{"formula": "NbSb2(20-1)/SiO2(100) (I-42d) stack", "xc": "r2SCAN+rVV10", "shortest distance across [Å]": 1.96}
{"formula": "F5LaV", "sg": "C2/c, no. 15", "xc": "r2SCAN+U", "shear modulus [GPa]": 25.8, "Young's modulus [GPa]": 70.0, "Poisson ratio": 0.36, "density [g/cm³]": 4.01, "hydrostatic bulk modulus [GPa]": 80.5, "universal anisotropy index": 7.8}
{"formula": "KAg2SbSe4", "sg": "I-42m", "case": "(100) surface, 10.5 Å film", "xc": "DFT-PBEsol", "surface electron affinity [eV]": 4.23}
{"formula": "Cr2F2Li3O8P2", "sg": "P-1, no. 2", "xc": "r2SCAN+U", "largest atomic moment [μB]": 3.14, "magnetisation [T]": 0.45, "lead of parallel spins over the best other order [meV per magnetic atom]": 1}
{"formula": "SrCF", "sg": "C2/m", "case": "-3% biaxial strain in the (001) plane", "xc": "GW (G₀W₀@HSE06)", "theoretical smallest direct gap [eV]": 6.929}
{"formula": "Cd2HgTe3", "sg": "Cc, no. 9", "xc": "HSE06 + spin-orbit coupling", "undoped conductivity over relaxation time (600 K) [×10¹⁸ per Ω m s]": 0.0029, "undoped conductivity over relaxation time (900 K) [×10¹⁸ per Ω m s]": 0.052}
{"formula": "CdF6Si", "sg": "R-3, no. 148", "case": "biaxial ε∥ = -2%, (10-10) plane", "xc": "DFT-HSE06", "lowest optical phonon at the zone centre (negative if imaginary) [cm⁻¹]": 95.78}
{"formula": "AsBaIn", "sg": "Pnma, no. 62", "xc": "r2SCAN+rVV10", "shear modulus [GPa]": 24.9, "Young's modulus [GPa]": 61.9, "Poisson ratio": 0.24, "density [g/cm³]": 5.73, "hydrostatic bulk modulus [GPa]": 40.1, "universal anisotropy index": 0.09}
{"formula": "Sc2Sn5", "sg": "Pmmn, no. 59", "xc": "DFT-r2SCAN", "elastic constant (C11) [GPa]": 112, "elastic constant (C12) [GPa]": 60.8, "elastic constant (C13) [GPa]": 36.5, "elastic constant (C22) [GPa]": 121, "elastic constant (C23) [GPa]": 35.3, "elastic constant (C33) [GPa]": 112}
{"formula": "GeRu2ScSi", "sg": "I4mm, no. 107", "xc": "PBEsol+SOC", "density of states within about 0.2 eV of the Fermi level [states/eV per atom]": 0.593}
{"formula": "CaMg2In3", "sg": "P63/mmc", "xc": "DFT-r2SCAN", "absorption of a small sphere in water (400 to 700 nm) [μm²/μm³]": 10, "absorption of a small sphere in water (700 to 1350 nm) [μm²/μm³]": 2.4}
{"formula": "CoHf6N2Zn5", "sg": "Ima2, no. 46", "case": "middle pair", "xc": "DFT-PBEsol", "interaction energy of the pair (negative for attraction) [eV]": -0.130}
{"formula": "AlGa12InN14", "sg": "R3, no. 146", "xc": "strained cells' stresses (r2SCAN)", "longitudinal modulus, as AMSET was given it [GPa]": 335}
{"formula": "FeO4V", "sg": "Cmcm, no. 63", "case": "at 600 kelvin", "xc": "r2SCAN+U", "frequency below which heat is carried in 100 nm grains (50%) [cm-1]": 101, "frequency below which heat is carried in 100 nm grains (90%) [cm-1]": 336}
{"formula": "Fm-3m Ag(100) on I-42m Cu2HgSiTe4(110), fit 3", "xc": "r2SCAN+rVV10", "shortest distance across [Å]": 2.61, "interface dipole [eV]": -0.764}
{"formula": "NaErGeO4", "sg": "Pnma", "case": "at 300 K", "xc": "DFT-r2SCAN", "median free path (heat carriers) [nm]": 38, "median speed (heat carriers) [km/s]": 2.7, "median lifetime (heat carriers) [ps]": 13}